| formula | space group | system | method | remark | highest optical phonon frequency at Γ [cm-1] |
|---|---|---|---|---|---|
| CaGaSbS | R3m, rhombohedral | - | PET-OMat-S (machine-learned potential) | without LO-TO splitting | 281 |
| SnCdSe2 | P-4m2 | - | PET-OMat-S (machine-learned potential) | without LO-TO splitting | 169 |
| Rh2PtNiAl4 | R-3m, rhombohedral | +4.5% shear strain between [1-100] and [0001] | r2SCAN meta-GGA | without LO-TO splitting | 349 |
| Co7O2(AsO6)(AsO4) | Imma, orthorhombic | - | r²SCAN+U | without LO-TO splitting | 811 |